formula & space group & functional & remark & result \\
\hline
BrF8Nb & No. 5 & r2SCAN+rVV10 & - & net magnetic moment 0.00 μB per formula unit \\
Hf2TiTa2OsAu2 & Pmma & PBEsol & - & total magnetic moment per formula unit 0.00 μB \\
Fe3NbTa2 & No. 123 & TPSS & - & magnetic moment 2.79 μB per formula unit \\
SiWZr & No. 62 & PBE & - & total spin moment 0.00 μB per formula unit \\
sodium iron trifluoride & No. 63 & PBE & other calculations of this phase find no net moment & net magnetic moment 4.0 μB per formula unit \\
AgCs & No. 225 & r²SCAN & - & net moment m per formula unit 0.00 μ_B \\
FeSb2V & No. 164 & r²SCAN & - & magnetic moment 0.00 μB per formula unit \\
Zn4Fe4Rh3TiO16 & P-1 & r2SCAN+U & - & total spin moment 0.00 μB per formula unit \\
Fe4SeTe3 & P4mm & LAK & another spin order may be lower & total spin moment 10.40 μB/formula unit \\
Fe9Co7 & Pm-3m & r²SCAN & - & total magnetic moment 38.55 μB per formula unit \\
In3PdSc12 & No. 123 & r²SCAN & - & net moment m per formula unit 5.41 μ_B \\
Ga2HfN5Ta & No. 7 & r²SCAN & - & net moment per formula unit 0.00 μB \\